- ordered Zr₀.₅Ti₀.₅Nb₄ in P4/mmm, #123: DFT-r2SCAN volume 18 A^3/atom